| crystal | space group | functional | ratio of absorption cross-section to particle volume for a small sphere suspended in water at wavelengths of 400 to 700 nm [μm²/μm³] | ratio of absorption cross-section to particle volume for a small sphere suspended in water at wavelengths of 700 to 1350 nm [μm²/μm³] |
|---|---|---|---|---|
| TiV5Ir2 | #115 | r²SCAN | 10 | 2.7 |
| Pd6AuSb | #123 | r²SCAN | 17 | 4.4 |
| NaTcRhP2 | I-4m2 | r²SCAN | 16 | 6.9 |
| La6SiP2Te3 | #12 | r2SCAN+rVV10 | 10 | 9.8 |
| La2Cu2In | #127 | r²SCAN | 19 | 6.3 |
| Y4RuIr2 | R-3m | r²SCAN | 20 | 5.9 |
| MgPdZn | #74 | r²SCAN | 23 | 4.1 |
| Ti8FeNi3 | #123 | r²SCAN | 13 | 4.3 |